DFT results

KNaAgCl3 in #11 / r2SCAN+rVV10 / electron mass parallel to the b-axis: 0.49 mₑ / electron mass 14° off the a-axis: 0.71 mₑ / effective mass of electrons at an angle of 14° to the normal of the ab plane: 0.81 mₑ
PtS2Cl8 in #14 / r2SCAN+rVV10 / effective electron mass at 5° to the [101] direction: 1.6 mₑ / electron mass parallel to the b-axis: 2.7 mₑ / electron mass 24° off the a-axis: 8.0 mₑ
ZrH2S in #160 / r2SCAN / ab-plane effective electron mass: 0.39 mₑ / electron mass parallel to the c-axis: 2.6 mₑ
AgScCr2O8 in I-4m2 / r2SCAN / ab-plane effective electron mass: 1.4 mₑ / electron mass parallel to the c-axis: 1.6 mₑ
Ga2VI8 in #12 / r2SCAN+U+rVV10 / electron mass 2° off the a-axis: 0.39 mₑ / electron mass parallel to the b-axis: 0.52 mₑ / effective mass of electrons at an angle of 2° to the normal of the ab plane: 3.0 mₑ
Pb2RuCl8 in #12 / r2SCAN+rVV10 / electron mass parallel to the a-axis: 15 mₑ / electron mass parallel to the b-axis: 29 mₑ
C13H13FO4 in #4 / r2SCAN+rVV10 / electron mass parallel to the b-axis: 2.0 mₑ / electron mass 2° off the a-axis: 6.2 mₑ
ZnNiMnF6 in #163 / r2SCAN+U / ab-plane effective electron mass: 0.48 mₑ / electron mass parallel to the c-axis: 0.51 mₑ